Simulation summary

Task: estimate the r2SCAN+U result for Cs2RbMnF6 (I4/m).
Answer: effective density of states in the valence band at room temperature 5.8e+20 per cm³, ΔE to next VB (same spin) 1.79 eV and splitting between the highest spin-up and highest spin-down valence states 2.25 eV